Simulation summary

YSc4Mg15 (P4/mmm) by r2SCAN → yttrium electric field gradient (Vzz) 1.12 ×10²¹ V/m², electric field gradient asymmetry η at the yttrium nucleus 0.00
tetragonal Fr₂CuO₂ (francium copper oxide) (I4/mmm, No. 139) by r2SCAN+rVV10 → oxygen electric field gradient (Vzz) 0.76 ×10²¹ V/m², electric field gradient asymmetry η at the oxygen nucleus 0.00, magnitude of the O quadrupole coupling constant 0.470 MHz, highest O NQR frequency 0.141 MHz
tetragonal Mg₂Ir₃PdSi₄ (magnesium iridium palladium silicide) (P-4m2, No. 115) by r2SCAN → magnesium electric field gradient (Vzz) 1.06 ×10²¹ V/m², electric field gradient asymmetry η at the magnesium nucleus 0.01, magnitude of the Mg quadrupole coupling constant 5.08 MHz, highest Mg NQR frequency 1.52 MHz, palladium electric field gradient (Vzz) 9.68 ×10²¹ V/m², electric field gradient asymmetry η at the palladium nucleus 0.00
AlSnO(BO3) (Pnma) by r2SCAN → aluminum electric field gradient (Vzz) -2.77 ×10²¹ V/m², electric field gradient asymmetry η at the aluminum nucleus 0.54, magnitude of the Al quadrupole coupling constant 9.81 MHz, highest Al NQR frequency 2.80 MHz, tin electric field gradient (Vzz) -21.1 ×10²¹ V/m², electric field gradient asymmetry η at the tin nucleus 0.09